DFT results

YNi4Au3O12 (space group Im-3)
functional: r2SCAN+U
field gradient Vzz (Y): 0.00 ×10²¹ V/m²
field gradient Vzz (Ni): -0.94 ×10²¹ V/m²
field gradient's asymmetry (Ni): 0.00
quadrupole coupling size (Ni): 3.69 MHz
highest NQR line (Ni): 1.84 MHz
field gradient Vzz (O): -13.7 ×10²¹ V/m²

silver(I) fluoride (space group #194), electrons
functional: r2SCAN + spin-orbit coupling
remark: The undoped crystal's own electrons and holes change the coefficient by 10 μV/K or more up to 10¹⁹ per cm³ at 300 K, up to 10¹⁹ at 600 K and up to 10²⁰ at 900 K, and the second set's often at heavier doping and lower temperature too. Those values hang on the gap, and on giving electrons and holes the same relaxation time. r2SCAN usually makes a gap too narrow. HSE06 gives these bands a gap of 1.43 eV
highest power factor over relaxation time (with a coefficient of at least 100 microvolt per K, 600 K): 6.9 ×10¹⁰ W/(m K² s)
highest power factor over relaxation time (with a coefficient of at least 100 microvolt per K, 900 K): 11 ×10¹⁰ W/(m K² s)

Zr9LaO20 (space group #1)
functional: r2SCAN meta-GGA
electron mass (at 6° from [1−10]): 5.3 m_e
electron mass (at 13° from [111]): 21 m_e
electron mass (at 4° from [11−1]): 34 m_e

RhRuScGe (space group #216)
functional: r2SCAN meta-GGA
elastic constant (C11): 342 GPa
elastic constant (C12): 127 GPa
elastic constant (C44): 95.4 GPa